{"compound": "La₃ScO₆", "space_group": "No. 148", "method": "r²SCAN", "rms displacement at 298 K (La, c) [Å]": 0.078, "rms displacement at 298 K (La, perpendicular to c) [Å]": 0.069, "rms displacement at 298 K (Sc, c) [Å]": 0.076, "rms displacement at 298 K (Sc, perpendicular to c) [Å]": 0.072, "rms displacement at 298 K (O, c) [Å]": 0.093, "rms displacement at 298 K (O, perpendicular to c) [Å]": 0.086}